Simulation summary

1. TlHoTe2 (space group R-3m): PBE (remark: 4f moments left out) total magnetic moment 0.00 μB/formula unit
2. MgZr2N3 (space group Immm): r²SCAN magnetic moment per formula unit 0.00 μB